DFT results

MgTaPt2 [Pmm2] / r2SCAN / width of the energy range where the principal components of Re ε differ in sign: 0.00 eV / mean imaginary dielectric constant ε₂ due to interband transitions at wavelengths of 800 to 2500 nm: 32
ordered AuTe₀.₅Se₀.₅ [Cm] / r2SCAN+rVV10 / width of the energy range where the principal components of Re ε differ in sign: 0.03 eV / mean imaginary dielectric constant ε₂ due to interband transitions at wavelengths of 800 to 2500 nm: 12
Y₃Zr₄ [P6₃/m] / r2SCAN / width of the energy range where the principal components of Re ε differ in sign: 0.00 eV / mean imaginary dielectric constant ε₂ due to interband transitions at wavelengths of 800 to 2500 nm: 40
MgAgZn₂ [P4mm] / r2SCAN / width of the energy range where the principal components of Re ε differ in sign: 0.00 eV / mean imaginary dielectric constant ε₂ due to interband transitions at wavelengths of 800 to 2500 nm: 52
Hf₂PS [R3m] / r2SCAN / width of the energy range where the principal components of Re ε differ in sign: 0.00 eV / mean imaginary dielectric constant ε₂ due to interband transitions at wavelengths of 800 to 2500 nm: 32
Ca₂YMgS₄ [P2/m] / r2SCAN / width of the energy range where the principal components of Re ε differ in sign: 0.00 eV / mean imaginary dielectric constant ε₂ due to interband transitions at wavelengths of 800 to 2500 nm: 0.54
Ti2NbCu [P4/mmm] / r2SCAN / width of the energy range where the principal components of Re ε differ in sign: 0.00 eV / mean imaginary dielectric constant ε₂ due to interband transitions at wavelengths of 800 to 2500 nm: 49
La₂MgPd₄Ga₃ [P4̄m2] / r2SCAN / width of the energy range where the principal components of Re ε differ in sign: 0.00 eV / mean imaginary dielectric constant ε₂ due to interband transitions at wavelengths of 800 to 2500 nm: 37
LaYAu [P4/nmm] / r2SCAN / width of the energy range where the principal components of Re ε differ in sign: 0.00 eV / mean imaginary dielectric constant ε₂ due to interband transitions at wavelengths of 800 to 2500 nm: 20
La₃Au₄Al₂ [C2/m] / r2SCAN / width of the energy range where the principal components of Re ε differ in sign: 0.00 eV / mean imaginary dielectric constant ε₂ due to interband transitions at wavelengths of 800 to 2500 nm: 42
Ba2Pt4Sn3As [P-4m2] / r2SCAN / width of the energy range where the principal components of Re ε differ in sign: 0.00 eV / mean imaginary dielectric constant ε₂ due to interband transitions at wavelengths of 800 to 2500 nm: 36
SrMg₂Au₂ [I4/mmm] / r2SCAN / width of the energy range where the principal components of Re ε differ in sign: 0.00 eV / mean imaginary dielectric constant ε₂ due to interband transitions at wavelengths of 800 to 2500 nm: 37